* CsSmMnSe₃ [Cmcm]: Meep, on r²SCAN with the gap of HSE06 248 nm extinction ratio as a wire-grid polarizer 20.8 dB, wire grid polarizer transmission (248 nm) 53 %
* Hf₂VB₆ [P6/mmm]: Meep, on r²SCAN+rVV10 248 nm extinction ratio as a wire-grid polarizer 34.0 dB, wire grid polarizer transmission (248 nm) 44 %
* Ca₂Zn₁₇ [R3̄m]: Meep, on r²SCAN 248 nm extinction ratio as a wire-grid polarizer 18.2 dB, wire grid polarizer transmission (248 nm) 51 %